Computed values

compound  space group  method  result
Na4O5U  #87  r²SCAN shifted to the HSE06 gap  refractive index in the long-wavelength limit 1.81; high-frequency dielectric constant ε∞ 3.29; optical constant n at 589 nm 1.85; long-wavelength birefringence 0.081; birefringence at 589 nm 0.078; νd 31
PtSrZn2  #160  LDA  formation energy from the elements -0.54 eV per atom